Simulation summary

formula & theory & result \\
\hline
hexagonal InGaO3(0001) deposited on trigonal GeO2(10-10) & r²SCAN+rVV10 & shortest distance across 1.76 Å \\
Fm-3m Cu(111) on P63/mmc BN(0001) & r²SCAN+rVV10 & shortest distance across 3.06 Å; interface dipole 1.25 eV \\
I4/mmm TiAl3(001) on F-43m ZnTe(100) & r²SCAN+rVV10 & shortest distance across 2.66 Å; interface dipole -1.43 eV \\
Pm-3m TbHg(100) on I-42m Cu2ZnSiTe4(001) & r²SCAN+rVV10 & shortest distance across 2.72 Å; interface dipole -1.00 eV \\
P-6m2 WC(10-10) on P-4m2 HgCdTe2(001) [zincblende (100)] & r²SCAN+rVV10 & shortest distance across 2.35 Å; interface dipole 0.18 eV \\
tetragonal IrO2(100) deposited on rhombohedral Sr3V2O8(01-12) & r²SCAN+rVV10 & shortest distance across 1.99 Å; interface dipole 1.59 eV \\
Fm-3m Cu(110) on F-43m InP(110) & r²SCAN+rVV10 & shortest distance across 2.22 Å; interface dipole -0.16 eV \\
tetragonal Ta4N5(100) deposited on monoclinic BiSe2(10-1) & r²SCAN+rVV10 & shortest distance across 2.44 Å \\
cubic ZrC(100) deposited on rhombohedral Ba2NF(0001) & r²SCAN+rVV10 & shortest distance across 2.20 Å; interface dipole 1.33 eV \\
tetragonal InGaAs2(100) [zincblende (110)] deposited on SiO2(100) [I-42d] & r²SCAN+rVV10 & shortest distance across 1.86 Å \\
SiO2(101) [I-42d] deposited on rhombohedral TeO3(10-11) & r²SCAN+rVV10 & shortest distance across 1.61 Å \\
cubic Pd(110) deposited on orthorhombic BaH2(100) & r²SCAN+rVV10 & shortest distance across 1.60 Å; interface dipole 1.45 eV \\